First-principles data

Formula  Space group  System  Theory  Result
La₆Sb₃AsP₂  C2/m  -  r2SCAN+rVV10  formation energy -1.65 eV atom⁻¹
tetragonal SrC₂  I4/mmm  holes  r2SCAN + SOC  maximum S²σ/τ at room temperature 16 ×10¹⁰ W/(m K² s); maximum S²σ/τ at 600 K 48 ×10¹⁰ W/(m K² s); maximum S²σ/τ at 900 K 69 ×10¹⁰ W/(m K² s)
InAl₂N₃  Cc  -  r2SCAN  largest longitudinal piezoelectric stress constant 0.68 C m⁻²; max. longitudinal piezo coefficient d 2.3 pC/N; maximum shear piezoelectric coefficient d 4.1 pC/N; abs(d_h) 0.2 pC/N; highest longitudinal piezoelectric coefficient g 27.2 mV m/N; largest squared electromechanical coupling coefficient for thickness vibration 1.5 %
Ca₂AgTeO₆  P1  -  HSE06  max. abs. magnetic moment per Ag atom (within atomic spheres) 0.50 μB; max. abs. magnetic moment per O atom (within atomic spheres) 0.13 μB